Ti2VW in Fm-3m by PBEsol → total magnetic moment per atom 0.50 Bohr magnetons per atom
NpO6Sr2Y in P21/c by HSE06 → calculated minimum direct energy gap 3.13 eV